First-principles data

Formula; Space group; Method; Remark; Result
trigonal RbLiSiF₆; P312, no. 149; r2SCAN meta-GGA; -; "cell volume V 130.1 Å³; number of atoms in the cell 9; volume per atom 14.45 Å³"
trigonal Y₄Tc₆RuRh; P3̄m1, no. 164; r2SCAN meta-GGA; -; volume of the conventional unit cell (12 atoms) 217.4 Å³
Ca4Pd4AlCd; Pmmm; PET-OMat-S (machine-learned potential); -; "cell volume 227.7 Å³; number of formula units Z 1; volume per atom 22.77 Å³"
orthorhombic In₂GaAlSb₃As; Amm2, no. 38; MACE-MPA-0 (machine-learned potential); -; "volume of the conventional unit cell 997.7 Å³; number of formula units Z 4"
Co3Cu3Cd2N2; P-4m2; r2SCAN meta-GGA; doubtful; "volume of the unit cell 116.1 Å³; number of formula units Z 1"
tetragonal Ba₃SiO₅; I4/mcm, no. 140; r2SCAN meta-GGA; -; "conventional cell volume (36 atoms) 600.8 Å³; volume per atom 16.69 Å³"
tetragonal Mg₂IrBi; P4/mmm, no. 123; r2SCAN meta-GGA; -; volume of the unit cell (4 atoms) 82.24 Å³
Dy4Mg2ZrGeO12; P-1; r2SCAN meta-GGA; -; cell volume (20 atoms) 231.2 Å³